[r2SCAN with HSE06 band edges] BaHfF6 (barium hexafluorohafnate) in #67, Ba self-interstitial (remark: further charges may be stable): transition level above valence band (+2/+1) = 7.71 eV, transition level below conduction band (+2/+1) = 1.82 eV, transition level above valence band (+1/0) = 7.86 eV, transition level below conduction band (+1/0) = 1.66 eV
[HSE] β-GeSe2 in P21/c, Ge vacancy, site 4e at 0.17 0.15 0.28 (remark: further charges may be stable): transition level above valence band (+2/0) = 0.16 eV, transition level below conduction band (+2/0) = 2.35 eV, transition level above valence band (0/-2) = 2.19 eV, transition level below conduction band (0/-2) = 0.33 eV
[r2SCAN with HSE06 band edges] tetragonal barium yttrium tantalate, O vacancy, at (0, 0, 0.26) on a 4e lattice site (remark: further charges may be stable): transition level above valence band (+2/+1) = 3.50 eV, transition level below conduction band (+2/+1) = 1.56 eV, transition level above valence band (+1/0) = 4.31 eV, transition level below conduction band (+1/0) = 0.75 eV
[HSE] In7GeIrO8 in #216, substitutional Cl impurity at the O site, at (0.88, 0.88, 0.88) on a 16e lattice site: transition level above valence band (+1/0) = 1.38 eV, transition level below conduction band (+1/0) = 0.00 eV